{"formula": "CrGeO4", "sg": "I41/a, No. 88", "xc": "r2SCAN+U", "remark": "the magnetic order is undecided", "net magnetic moment [μB per atom]": 0.33}